Calculated properties

- Ba2AlSbO6 (space group Fm-3m): PBEsol, harmonic, at constant volume harmonic heat capacity at 298 K by PBEsol 201 J/(mol K)
- rhombohedral dysprosium oxide fluoride (DyOF): PBEsol, harmonic, at constant volume harmonic heat capacity at 298 K by PBEsol 62.4 J/(mol K)
- LaKO2 (space group R-3m, no. 166): PBEsol, harmonic, at constant volume harmonic heat capacity at 298 K by PBEsol 90.0 J/(mol K)
- TlNaS2 (space group I4/mcm, no. 140), element: Na: PBEsol, harmonic, at constant volume harmonic heat capacity at 298 K by PBEsol 94.8 J/(mol K)
- half-Heusler IrHfSb (space group F-43m, no. 216), element: Sb: PBEsol, harmonic, at constant volume harmonic heat capacity at 298 K by PBEsol 71.7 J/(mol K)
- Al4Ga6Au2Pt3 (space group R-3m, no. 166): PBEsol, harmonic, at constant volume harmonic heat capacity at 298 K by PBEsol 352 J/(mol K)
- IrLaGe (space group I41md, no. 109): PBEsol, harmonic, at constant volume harmonic heat capacity at 298 K by PBEsol 72.0 J/(mol K)
- InYBa2Se5 (space group Cmc21, no. 36): PBEsol, harmonic, at constant volume harmonic heat capacity at 298 K by PBEsol 217.8 J/(mol K)
- Ga4MgNa (space group P-6m2, no. 187): PBEsol, harmonic, at constant volume harmonic heat capacity at 298 K by PBEsol 142.8 J/(mol K)
- Lu2TeO6 (lutetium tellurate) (space group P42/mnm, no. 136): PBEsol, harmonic, at constant volume harmonic heat capacity at 298 K by PBEsol 173.7 J/(mol K)
- PdNaH2 (space group P4/mmm, no. 123): PBEsol, harmonic, at constant volume harmonic heat capacity at 298 K by PBEsol 63.6 J/(mol K)
- LaB2N3 (space group Cm, no. 8): PBEsol, harmonic, at constant volume harmonic heat capacity at 298 K by PBEsol 84.0 J/(mol K)
- ε-tantalum(III) nitride (TaN) (space group P-62m, no. 189): PBEsol, harmonic, at constant volume harmonic heat capacity at 298 K by PBEsol 35.8 J/(mol K) [measured: heat capacity = 41 J/(mol K) (ε, hexagonal)]
- Y2LuO4I (space group Cmc21, no. 36): PBEsol, harmonic, at constant volume harmonic heat capacity at 298 K by PBEsol 166.4 J/(mol K)
- orthorhombic strontium hafnium oxide (SrHfO3) (space group Pnma, no. 62), element: Sr: PBEsol, harmonic, at constant volume harmonic heat capacity at 298 K by PBEsol 102.5 J/(mol K) [measured: heat capacity = 103.9 J/(mol K) (300 K)]
- BaRa3I8 (space group Pm-3m, no. 221): PBEsol, harmonic, at constant volume harmonic heat capacity at 298 K by PBEsol 296 J/(mol K)
- ScHfAl3C4 (space group P63mc): PBEsol, harmonic, at constant volume harmonic heat capacity at 298 K by PBEsol 159.3 J/(mol K)
- Ga2RuLi (space group Fm-3m, no. 225), element: Ru: PBEsol, harmonic, at constant volume harmonic heat capacity at 298 K by PBEsol 90.0 J/(mol K)
- PrLi3Sb2 (space group P-3m1, no. 164): PBEsol, harmonic, at constant volume harmonic heat capacity at 298 K by PBEsol 135.6 J/(mol K)
- TaTiH4 (space group I41/amd, no. 141), element: H: PBEsol, harmonic, at constant volume harmonic heat capacity at 298 K by PBEsol 54.6 J/(mol K)
- LuRbF4 (space group R-3m, no. 166): PBEsol, harmonic, at constant volume harmonic heat capacity at 298 K by PBEsol 134.4 J/(mol K)
- ThMg2SiN4 (space group I-42m, no. 121): PBEsol, harmonic, at constant volume harmonic heat capacity at 298 K by PBEsol 142.4 J/(mol K)
- ThNaCsTe3 (space group Cmcm, no. 63), element: Cs: PBEsol, harmonic, at constant volume harmonic heat capacity at 298 K by PBEsol 146.4 J/(mol K)
- double perovskite TaDyBa2O6 (space group I4/m, no. 87): PBEsol, harmonic, at constant volume harmonic heat capacity at 298 K by PBEsol 209 J/(mol K)
- KC8 (potassium graphitide) (space group P6/mmm, no. 191): PBEsol, harmonic, at constant volume harmonic heat capacity at 298 K by PBEsol 98.1 J/(mol K)
- beta-MnO2 (space group P42/mnm): PBEsol, harmonic harmonic heat capacity at 298 K by PBEsol 52.8 J/(mol K) [measured: heat capacity = 54 J/(mol K) (β, 298 K)]
- ZrGe (zirconium monogermanide) (space group Cmcm, no. 63), element: Ge: PBEsol, harmonic, at constant volume harmonic heat capacity at 298 K by PBEsol 46.6 J/(mol K)
- rhombohedral barium metatitanate (BaTiO3): PBEsol, harmonic, at constant volume harmonic heat capacity at 298 K by PBEsol 101.0 J/(mol K) [measured: BaTiO3 (tetragonal, P4mm): heat capacity = 102 J/(mol K)]
- ZrN2 (space group I4/mcm): PBEsol, harmonic, at constant volume harmonic heat capacity at 298 K by PBEsol 51.0 J/(mol K)
- NaInTe2 (space group I4/mcm), element: Na: PBEsol, harmonic, at constant volume harmonic heat capacity at 298 K by PBEsol 97.6 J/(mol K)
- CuKS (space group Pnma, no. 62): PBEsol, harmonic, at constant volume harmonic heat capacity at 298 K by PBEsol 69.9 J/(mol K)
- AlB2-type lutetium diboride (LuB2) (space group P6/mmm, no. 191): PBEsol, harmonic, at constant volume harmonic heat capacity at 298 K by PBEsol 52.2 J/(mol K)